Computed values

Task: estimate the first-order quasi-harmonic phonons in HSE06 (with r²SCAN's k-mesh correction) result for aluminum nitride (AlN).
Answer: Reuss bound on the bulk modulus at room temperature calculated with the HSE06 hybrid functional 206.3 GPa, mean α_L (HSE06, 300–1000 K) 4.7 ppm/°C, HSE06 direction-averaged linear CTE at room temperature 2.9 ppm/°C, average Grüneisen parameter at room temperature (HSE06) 0.76, constant-pressure heat capacity C_p at room temperature (HSE06) 30.0 J/(mol K) and (∂P/∂T)_V at room temperature (HSE06) 1.81 MPa/K
As measured, it has a bulk modulus of 220 GPa (wurtzite), a linear thermal expansion coefficient of 4.2 10⁻⁶/K (hexagonal) and a heat capacity of 30.4 J/(mol K).